First-principles data

Mg-Au-Zn compound MgAu6Zn6 (P6/mmm); r²SCAN; mean Bader effective charge Q_B of Mg 1.65 e; mean Bader effective charge Q_B of Au -0.71 e; mean Bader effective charge Q_B of Zn 0.44 e